Simulation summary

tetragonal NbYGe (#129); r2SCAN+rVV10; total magnetic moment: 0.69 μB/formula unit
trigonal GaCoFe (#164); r2SCAN; net moment per formula unit: 3.92 μB
triclinic Ir₂Ca₅SrO₁₂ (#1); HSE06 (remark: another spin order may be lower); total spin moment: 4.00 μB per formula unit
Mg8Ta3NbN12 (P1); r2SCAN; magnetic moment per formula unit: 0.00 μB
triclinic In₂Hg₃Se₅I₂ (#1); r2SCAN+rVV10; magnetic moment: 0.00 μB/formula unit
hexagonal Co₃Nb₃GeSi₂ (#189); PBE; net moment: 0.00 μB per formula unit
rhombohedral Ga₂Fe₁₅Ce₂ (#166); r2SCAN; total spin moment: 35.66 μB per formula unit
monoclinic AlCdCuS₃ (#8); r2SCANh; total spin moment: 0.00 μB/formula unit
Bi2P3N7 (P-421m); r2SCAN; net moment per formula unit: 0.00 μB
orthorhombic Ag₂Sr₂O₅ (#33); r2SCAN+U+rVV10; net moment: 0.00 μB per formula unit
wulfenite (lead molybdenum oxide); r2SCAN; total spin moment per formula unit: 0.00 μB
monoclinic DySr₃O₄ (#12); r2SCAN+rVV10 (remark: 4f moments left out); net magnetic moment: 0.00 μB per formula unit
orthorhombic MoSnN₂ (#46); r2SCAN+rVV10; net moment: 0.00 μB per formula unit
tetragonal Mn₆Ba₅C₂P₆ (#139); r2SCAN; total spin moment: 0.00 μB/formula unit
Fe2PtPdNi4 (Pmm2); optB88-vdW+SOC (remark: another spin order may be lower); magnetic moment: 9.14 μB per formula unit
tetragonal V₅Ge₃ (#140); rev-vdW-DF2; net magnetic moment: 0.00 μB/formula unit
hexagonal ZrNaS₂ (#194); PBE; net magnetic moment per formula unit: 0.71 μB
alpha-dicobalt silicide; revPBE+D3; total magnetic moment: 0.44 μB/formula unit
B2 AuTi; HSE06 (remark: doubtful; another spin order may be lower); net magnetic moment: 1.34 μB/formula unit
tetragonal CuPtCoFe₅ (#123); PBEsol (remark: another spin order may be lower); total spin moment: 14.86 μB/formula unit
orthorhombic Zn₅Mn (#65); r2SCAN; magnetic moment per formula unit: 0.00 μB
TiAlAs2 (P-4m2); TPSS (remark: another spin order may be lower); total magnetic moment per formula unit: 0.98 μB
hexagonal Sn₂BeMo₃Ta₃ (#189); r2SCAN; magnetic moment: 0.00 μB per formula unit
rhombohedral BiFeO₃ (bismuth iron oxide) (#160); PBE+U; magnetic moment per formula unit: 0.00 μB